Computed values

Compound & Symmetry & Case & Functional & Remark & Result \\
\hline
Zr₆Cu₅Ga & Immm, orthorhombic & - & r2SCAN & - & ⟨q_Bader⟩(Zr) 1.25 e; ⟨q_Bader⟩(Cu) -1.23 e; ⟨q_Bader⟩(Ga) -1.34 e \\
Rb₄I₃BrF₄ & Amm2, orthorhombic & - & HISS & - & polycrystalline longitudinal elastic wave velocity vl 2.412 km/s; vt (polycrystal) 1.123 km/s; θD from the mean sound velocity 121.4 K \\
Na2Er2B2TeO10 & P21/c & at 300 K & r2SCAN & - & frequency at 50% cumulative lattice thermal conductivity 57 1/cm; frequency at 90% cumulative lattice thermal conductivity 134 1/cm \\
Rb₂MnFeC₆N₆ & Fm3̄m, cubic & uniaxial [111] strain of -1% & PBEsol & - & N(E) within ~0.4 eV of EF 0.265 states/eV per atom; spin polarisation near the Fermi level -91.10 %; largest atomic spin magnetic moment 0.801 μB; ΔE vs. the undeformed cell 0.059 meV atom⁻¹; stress along the uniaxial loading direction (positive for tension) -0.126 GPa \\
berlinite-type gallium orthophosphate & - & substitutional Mg impurity at the Ga site (Mg_{Ga}) & DD-RSH-CAM & further charges may be stable & (0/-1) thermodynamic transition level above the valence band edge 3.11 eV; (0/-1) thermodynamic transition level below the conduction band edge 6.42 eV \\
ZrNiPdAl & P63mc & - & r2SCAN & - & wavelength of the reflectance dip 660 nm; reflectance at the local minimum of the reflection spectrum 39 % \\
BaRh₃P₂ & C2/m, monoclinic & - & r2SCAN & - & V/N 18.7 Å³ per atom \\
YP(100)/CuAu₃(100) interface & - & - & r²SCAN+rVV10 & - & work of separation 1.80 J/m^2; shortest nearest-neighbor distance across the interface 2.61 Å; contact potential difference Φ(YP) − Φ(CuAu₃) -0.929 eV \\